{"formula": "double perovskite La₂MgGeO₆", "case": "La_Mg, at the allowed chemical potentials that minimize its formation energy", "xc": "r2SCAN with HSE06 band edges", "formation energy with Fermi level in mid gap [eV]": 3.79}